r2SCAN+rVV10 gives C₁₈H₁₅F₄IrNO (P-1, no. 2) a nearest-neighbour bond length d(H–C) of 1.09 angstrom, a nearest-neighbour bond length d(C–O) of 1.16 angstrom, a nearest-neighbour bond length d(N–C) of 1.16 angstrom, a nearest-neighbour bond length d(C–F) of 1.33 angstrom, a distance between nearest carbon atoms of 1.38 angstrom and a nearest-neighbour bond length d(Ir–C) of 1.83 angstrom. r2SCAN gives Hf₂CrTl₂S₆ (C2/m, no. 12) a nearest-neighbour bond length d(Cr–S) of 2.47 angstrom, a nearest-neighbour bond length d(Hf–S) of 2.53 angstrom and a nearest-neighbour bond length d(Tl–S) of 3.18 angstrom. r2SCAN predicts that In₂ScTlF₆ (R-3, no. 148) has a nearest-neighbour bond length d(Sc–F) of 2.02 angstrom, a nearest-neighbour bond length d(In–F) of 2.50 angstrom and a nearest-neighbour bond length d(Tl–F) of 2.83 angstrom. r2SCAN gives Ni₁₀BaP₆ (Cmce, no. 64) a nearest-neighbour bond length d(Ni–P) of 2.19 angstrom and a nearest-neighbour bond length d(Ba–P) of 3.23 angstrom. r2SCAN gives ZnCuRh₂Sc₄ (R-3m, no. 166) a nearest-neighbour bond length d(Sc–Cu) of 2.77 angstrom, a nearest-neighbour bond length d(Sc–Rh) of 2.78 angstrom and a nearest-neighbour bond length d(Sc–Zn) of 2.83 angstrom. r2SCAN gives Y5PuS6 (C2/m) a nearest-neighbour bond length d(Y–S) of 2.74 angstrom and a nearest-neighbour bond length d(Pu–S) of 2.80 angstrom. r2SCAN predicts that GdMgAg2 (Fm-3m) has a nearest-neighbour bond length d(Gd–Ag) of 3.04 angstrom and a nearest-neighbour bond length d(Mg–Ag) of 3.04 angstrom. r2SCAN+U predicts that PuTl₃Cl₆ (P2₁/c, no. 14) has a nearest-neighbour bond length d(Pu–Cl) of 2.72 angstrom and a nearest-neighbour bond length d(Tl–Cl) of 3.13 angstrom. r2SCAN+U gives FeCuBi₂O₆ (R3, no. 146) a nearest-neighbour bond length d(Fe–O) of 1.94 angstrom, a nearest-neighbour bond length d(Cu–O) of 1.98 angstrom and a nearest-neighbour bond length d(Bi–O) of 2.29 angstrom. r2SCAN predicts that Mo₅Ta₂ (R-3m, no. 166) has a distance between nearest molybdenum atoms of 2.66 angstrom and a nearest-neighbour bond length d(Ta–Mo) of 2.76 angstrom. r2SCAN gives Tl₅CsO₈ (C2/m, no. 12) a nearest-neighbour bond length d(Tl–O) of 2.12 angstrom and a nearest-neighbour bond length d(Cs–O) of 3.09 angstrom. r2SCAN+rVV10 gives Bi₃La₄Ca₂N₂ (I4/mmm, no. 139) a nearest-neighbour bond length d(Ca–N) of 2.38 angstrom, a nearest-neighbour bond length d(La–N) of 2.51 angstrom, a nearest-neighbour bond length d(Ca–Bi) of 3.24 angstrom and a nearest-neighbour bond length d(La–Bi) of 3.39 angstrom. r2SCAN predicts that Al₂Tm₃ (P4₂/mnm, no. 136) has a distance between nearest aluminum atoms of 2.72 angstrom and a nearest-neighbour bond length d(Tm–Al) of 3.01 angstrom.